Simulation summary

When Hg2 Mg2 S1 Se3 [P3m1] is calculated with MACE-MPA-0 (machine-learned potential), the atomic volume is 28 Å³/atom. When Co2 Pb1 Zr2(201) surface [P4/mbm] is calculated with r2SCAN meta-GGA, the WF is 3.9 eV. We ran r2SCAN meta-GGA on Mo1 Pd1 Zr2 [P4/mmm] and found that its resistivity–mean free path product along the worst axis is 11.1 ×10⁻¹⁶ Ω m². We ran SevenNet-l3i5 (machine-learned potential) on Ag2 Cd1 Si1 Te4 [I4̄2m] (on the lattice of Ag2ZnSiTe4) and found that its lowest optical-branch frequency at the BZ center (negative for an imaginary mode) is 17.99 cm^-1. We ran r2SCAN meta-GGA on CsH2PO3 [P21/c] and found that its vibrational contribution to the free energy at 50 K is 132 meV/atom, its vibrational contribution to the free energy at 100 K is 128 meV/atom, its vibrational contribution to the free energy at 200 K is 114 meV/atom, its vibrational contribution to the free energy at 298 K is 94 meV/atom, its vibrational contribution to the free energy at 600 K is 4 meV/atom and its vibrational contribution to the free energy at 1000 K is -160 meV/atom. We ran r2SCAN meta-GGA on the Mössbauer hyperfine parameters of 193Ir in Ce1 Ir3 Si2 [P6/mmm] and found that its Ir Mössbauer shift δ (w.r.t. Ir metal) is -0.05 mm/s. When the Mn(2p) photoemission peak of Ba5 Mn4 O21 Y8 [I4/m] (reference: ferromagnetic MnP, in space group 62) is calculated with r2SCAN meta-GGA, the core-level shift excluding final-state screening is -1.58 eV. When Au6 Mn1 Zn8 [R3̄] is calculated with r2SCAN meta-GGA, the magnitude of m_s(Mn) with SOC is 4.21 μ_B. When substitutional silicon on the scandium site neighboring substitutional nitrogen on the oxygen site in bixbyite Sc₂O₃ is calculated with HSE06 hybrid DFT, the magnetic moment (q = +5) is 1 μ_B, the magnetic moment (q = +4) is 0 μ_B, the magnetic moment (q = +3) is 1 μ_B, the magnetic moment (q = +2) is 0 μ_B, the magnetic moment (q = +1) is 1 μ_B and the magnetic moment (q = 0) is 0 μ_B. When MgNiCuGa [F-43m] is calculated with r2SCAN meta-GGA, the spectral reflectance R(λ) at 450 nm is 56 %, the spectral reflectance R(λ) at 550 nm is 34 %, the spectral reflectance R(λ) at 633 nm is 41 % and the spectral reflectance R(λ) at 650 nm is 45 %. When Pb3Ti2O7 [I4/mmm] is calculated with r²SCAN with spin–orbit coupling, the relaxation-time-normalized electrical conductivity of the undoped crystal parallel to the a axis at 900 K is 0.00028 ×10¹⁸ per Ω m s and the intrinsic c-axis conductivity normalised by the relaxation time τ at 900 K is 1.2e-05 ×10¹⁸ per Ω m s. We ran r²SCAN+rVV10 on LaCmCl₆ [P6̄] and found that its enthalpy of formation is -2.7 eV atom⁻¹. We ran r2SCAN meta-GGA on C2 Nb4 S1 Sn1 [P6̄m2] and found that its atomic volume is 15 Å³/atom. When Cs2 H6 Li1 Rh1 [P3̄m1] is calculated with r2SCAN meta-GGA, the bulk modulus B_0 is 18 GPa. When Cu1 I1 Se3 [R3̄m] is calculated with r²SCAN+rVV10, the ∂E_g/∂p is -3.7 meV/GPa, the calculated volumetric deformation potential of the energy gap is 0.08 eV, the calculated volume deformation potential of the minimum direct band gap is -0.26 eV and the incompressibility K is 22.7 GPa. We ran r²SCAN+rVV10 on Ag3 Cl6 Cs2 Tl1 [P4/mmm] and found that its average Bader charge of Cs is 0.87 e, its average Bader charge of Tl is 0.73 e, its average Bader charge of Ag is 0.52 e and its average Bader charge of Cl is -0.67 e. We ran MACE-MPA-0 (machine-learned potential) on Na1 Pb1 Sb1 [F4̄3m] (remark: without LO-TO splitting) and found that its highest phonon wavenumber at q = 0 (without LO–TO splitting) is 127 cm^-1. We ran a learned potential on Si₃₁.₇Mg₂.₄O₆₅.₉ glass and found that its density is 2.209 g/cm³, its number of atoms per unit volume is 66.394 atoms/nm³ and its average cation coordination is 4.025. We ran r2SCAN meta-GGA on Ag4 Pr3 Sn4 [Immm] and found that its shear modulus G is 43.4 GPa, its modulus of elasticity in tension is 109 GPa, its lateral contraction ratio ν is 0.26, its density is 8.14 g/cm³, its incompressibility K is 76.1 GPa and its universal elastic anisotropy index is 0.17. We ran r²SCAN with spin–orbit coupling on CB electrons in As4 Cd1 Ge2 Zn1 [I4̄] (remark: The undoped crystal's own electrons and holes change the coefficient by 10 μV/K or more up to 10¹⁸ per cm³ at 600 K and up to 10¹⁸ at 900 K, and the second set's often at heavier doping and lower temperature too. Those values hang on the gap, and on giving electrons and holes the same relaxation time. r2SCAN usually makes a gap too narrow. HSE06 gives these bands a gap of 0.69 eV) and found that its peak thermoelectric power factor per relaxation time at 300 K for a thermopower magnitude of 100 μV/K or more is 0.58 ×10¹⁰ W/(m K² s) and its peak thermoelectric power factor per relaxation time at 600 K for a thermopower magnitude of 100 μV/K or more is 1.8 ×10¹⁰ W/(m K² s). When a tetragonal W₂B(101) contact to orthorhombic Si₂N₂O(100) is calculated with r²SCAN+rVV10 with HSE06 band edges (remark: this method failed a lab check: a barrier's change between two metals on one substrate), the n-SBH is 3.95 eV and the p-SBH is 2.71 eV. We ran SevenNet-l3i5 (machine-learned potential) on Ag5 As1 Sc1 [P4/mmm] (+2% biaxial strain in the (001) plane) and found that its strain-induced change in total energy is 2.970 meV/atom and its average in-plane stress (tensile positive) is 1.174 GPa. We ran r2SCAN meta-GGA on Ir2 Sc1 Si2 [I4/mmm] and found that its enthalpy of formation is -1.1 eV atom⁻¹. When Bi1 Ir1 Sr4 [C2/c] is calculated with r2SCAN meta-GGA, the ω_p is 1.74 eV, the square root of the mean-square Fermi velocity is 3.27 ×10⁵ m/s, the ρλ is 57.5 ×10⁻¹⁶ Ω m², the minimum plasma energy ħω_p is 1.33 eV, the maximum plasma frequency is 2.09 eV and the ρλ along the most favorable axis is 41.5 ×10⁻¹⁶ Ω m². When N1 Sn3 Zr5 [P6₃/mcm] is calculated with r2SCAN meta-GGA, the Δ_SC is 0.082 meV, the London length λ_L is 95 nm, the SC coherence length (ξ) is 550 nm, the electronic heat capacity coefficient renormalised by electron-phonon coupling is 16 mJ/(K² mol of formula units), the density of states at the Fermi level for both spins is 0.51 per eV per atom and the ħω_p is 2.5 eV. When Ag4 La1 Y1 [Cmmm] is calculated with r2SCAN meta-GGA, the ω_p is 3.82 eV, the square root of the mean-square Fermi velocity is 5.37 ×10⁵ m/s, the ρλ is 19.3 ×10⁻¹⁶ Ω m², the minimum plasma energy ħω_p is 3.55 eV, the maximum plasma frequency is 4.16 eV and the ρλ along the most favorable axis is 17.3 ×10⁻¹⁶ Ω m². We ran r²SCAN with spin–orbit coupling on Cu1 Ge1 N1 O1 [Pmc2₁] (remark: The undoped crystal's own electrons and holes change the coefficient by 10 μV/K or more up to 10¹⁸ per cm³ at 900 K, and the second set's often at heavier doping and lower temperature too. Those values hang on the gap, and on giving electrons and holes the same relaxation time. r2SCAN usually makes a gap too narrow. HSE06 gives these bands a gap of 2.30 eV) and found that its undoped electrical conductivity over relaxation time at 600 K is 6.9e-05 ×10¹⁸ per Ω m s and its undoped electrical conductivity over relaxation time at 900 K is 0.0052 ×10¹⁸ per Ω m s. When I1 Mn1 O2 Sb1 [P2₁/m] is calculated with DFT (PBEsol) (remark: not the ground state), the Debye temperature Θ_D from the average sound velocity is 214.3 K. When Ba2 Cu6 O13 Sr2 Y2 [Fmm2] is calculated with r2SCAN meta-GGA, the shear modulus G is 51.8 GPa, the modulus of elasticity in tension is 135 GPa, the lateral contraction ratio ν is 0.30, the density is 5.93 g/cm³, the incompressibility K is 108 GPa and the universal elastic anisotropy index is 1.2. When O3 P1 Tl1 [P2₁/c] is calculated with r2SCAN meta-GGA, the heat capacity per unit mass at constant volume and 298 K is 0.306 J/(g K). We ran HSE06 with spin–orbit coupling on electrons in SrCuScSe2S [Cmcm] and found that its maximum PF/τ at 300 K is 3.5 ×10¹⁰ W/(m K² s), its maximum PF/τ at 600 K is 10 ×10¹⁰ W/(m K² s) and its maximum PF/τ at 900 K is 19 ×10¹⁰ W/(m K² s). We ran DFT-LDA on Al1 As4 Ga2 In1 [Pmm2] (+2.4% biaxial strain in the (100) plane) and found that its lowest optical-branch frequency at the BZ center (negative for an imaginary mode) is 53.16 cm^-1.